At the PBEsol level, trigonal Zr$_2$Ni$_4$GaSb (zirconium nickel gallium antimonide) [P$\bar{3}$m1, no. 164] (uniaxial strain ∥ [1$\bar{1}$00]: +1%) shows a cell volume per atom of 14.9 A^3/atom.